Calculated properties

N6 O1 P4 in Pnnm by r2SCAN => m*h,∥c 1.3 m0, effective hole mass parallel to a 5.9 m0, mh* along b 15 m0
gallium sulfide Ga2S3 in Cmc2_1 by r²SCAN+rVV10 => mh* along b 0.59 m0, effective hole mass parallel to a 1.1 m0, m*h,∥c 3.0 m0
calcium hafnium zirconium nitride Ca3HfZr2N6 in C2/m by r2SCAN => hole mass along an axis tilted 19° from [10−1] 0.97 m0, hole mass mh (⊥ to that direction) 0.42 m0
Cs(BF4)2 in C2/m by r2SCAN => hole mass 10° off the c-axis 14 m0, mh* along b 18 m0
F6 P1 Sb1 in Pm by r²SCAN+rVV10 => hole mass 15° off the c-axis 1.4 m0, mh* (15° from a*) 6.2 m0
RbLiCeCl6 in P-31c by r²SCAN+rVV10 => mh (∥ ab) 21 m0, m*h,∥c 25 m0
Ga1 Sb1 Sr2 Te5 in Cmc2_1 by r²SCAN+rVV10 => effective hole mass parallel to a 0.27 m0, m*h,∥c 0.32 m0, mh* along b 1.6 m0
TeSe3O in P1 by r²SCAN+rVV10 => hole mass along an axis tilted 11° from [1−11] 1.0 m0, hole mass along an axis tilted 20° from [1−1−1] 1.7 m0, mh* (25° from a) 3.9 m0
NbVO4 in P21/c by r²SCAN+U => hole mass 12° off the c-axis 4.7 m0, mh* along b 6.2 m0, mh* (12° from a*) 13 m0
RbTlTcBr6 in C2/c by r²SCAN+rVV10 => mh* (22° from a*) 7.2 m0, mh* along b 15 m0, hole mass along an axis tilted 9° from [10−1] 17 m0
potassium calcium molybdenum oxide K3Ca2MoO6 in C2/m by r²SCAN+U => mh* along b 28 m0, mh* (9° from a*) 41 m0
Rb2LiAl3H12 in R-3m by r2SCAN => mh (∥ ab) 0.79 m0, m*h,∥c 1.4 m0
sodium thallium yttrium bromide Na2TlYBr6 in R3 by r²SCAN+rVV10 => mh (∥ ab) 2.8 m0, m*h,∥c 12 m0
zinc titanium oxide Zn2Ti3O8 in R-3m by r2SCAN => mh (∥ ab) 1.8 m0, m*h,∥c 3.3 m0
wolframite-type MnReO4 in P2/c by r²SCAN+U => mh* along b 1.8 m0, hole mass along an axis tilted 17° from [10−1] 2.0 m0, hole mass along an axis tilted 21° from [101] 6.6 m0
F1 Rb1 Se2 Th1 in P2_1/m by r²SCAN+rVV10 => mh* along b 2.8 m0, hole mass 14° off the c-axis 5.7 m0, mh* (14° from a*) 8.4 m0
N1 O1 Pa1 in Pnma by r2SCAN => mh* along b 0.85 m0, m*h,∥c 1.4 m0, effective hole mass parallel to a 3.2 m0
C12H10Br2CdN4S2 in C2/c by r²SCAN+rVV10 => hole mass along an axis tilted 11° from [101] 1.8 m0, mh* along b 3.1 m0, hole mass along an axis tilted 17° from [10−1] 14 m0
O8 S2 Te1 in C2/m by r²SCAN+rVV10 => m* of holes at 3° from the normal to (001) 4.0 m0, mh* (3° from a) 8.1 m0, mh* along b 23 m0
Ba1 Mn1 S6 Si2 in C2/c by r2SCAN => mh* (8° from a) 2.3 m0, m* of holes at 8° from the normal to (001) 4.7 m0, mh* along b 8.9 m0
C19H38O7 in P1 by r²SCAN+rVV10 => hole mass along an axis tilted 12° from [1−10] 4.6 m0, hole mass along an axis tilted 2° from [110] 8.1 m0
Bi1 Ga1 O9 Se3 in P2_12_12_1 by r2SCAN => effective hole mass parallel to a 5.3 m0, m*h,∥c 7.7 m0, mh* along b 7.9 m0
Ba3CoSb2O9 in P63/mmc by r²SCAN+U => mh (∥ ab) 5.4 m0
Cu1 S1 Sc1 Sr1 Te2 in Cmcm by r2SCAN => effective hole mass parallel to a 0.21 m0, mh* along b 0.66 m0, m*h,∥c 1.9 m0
MgFe(SeO4)2 in I-4m2 by r²SCAN+U => mh (∥ ab) 36 m0, m*h,∥c 40 m0
magnesium zinc oxide MgZn2O3 in Immm by r2SCAN => mh* along b 0.55 m0, m*h,∥c 3.7 m0, effective hole mass parallel to a 4.1 m0
KCa2AcTe4 in P2/m by r²SCAN+rVV10 => hole mass along an axis tilted 2° from [101] 0.45 m0, mh* along b 1.0 m0, hole mass along an axis tilted 2° from [10−1] 1.1 m0
RaFeO2Br in Cmcm by r²SCAN+U => m*h,∥c 0.57 m0
Ag2 Hg1 Si1 Te4 in I-42m by r²SCAN+rVV10 => mh (∥ ab) 0.49 m0, m*h,∥c 0.46 m0
Ca1 O6 Se1 Ti1 in P-31c by r2SCAN => mh (∥ ab) 5.3 m0, m*h,∥c 7.8 m0
BaPbHgO2I2 in Cm by r²SCAN+rVV10 => hole mass 3° off the c-axis 0.79 m0, mh* along b 1.2 m0, mh* (3° from a*) 6.3 m0
radium rhodium fluoride RaRhF6 in R-3m by r2SCAN => mh (∥ ab) 7.8 m0, m*h,∥c 11 m0